Simulation summary

r2SCAN gives Ba4SbCl5 (Immm) (using the Ba4AsCl5 cell parameters) a lowest zone-center optical phonon frequency (negative if imaginary) of 18.62 cm^-1, a relative permittivity εr (electronic contribution, averaged over directions) of 3.825 and a polarization-averaged long-wavelength refractive index of 1.956.
vdW-DF2 gives Zn3MgSe2Te2 (P3m1) (ε_biax = -3.6% in the (0001) plane, all other strains zero) a lowest zone-center optical phonon frequency (negative if imaginary) of 27.77 cm^-1.